Computed values

According to BEEF-vdW, ScTe2 (space group C2/m, #12) has a unit cell volume of 336.1 Å³, a number of atoms in the cell of 12 and a volume per atom of 28.01 Å³. At the SevenNet-0 (machine-learned potential) level, Ba2SrCaZr4O12 (space group I4/mmm, #139) shows a unit cell volume of 600.2 Å³ and a number of formula units Z of 2. According to MACE-MPA-0 (machine-learned potential), MnPtFe6 (space group P-6m2, #187) has a unit cell volume of 98.24 Å³ and a number of formula units Z of 1. At the r²SCAN+D3(BJ)-ATM level, palmierite-type Ba3P2O8 shows a unit cell volume (hexagonal axes, 39 atoms) of 568.8 Å³ and a volume per atom of 14.58 Å³.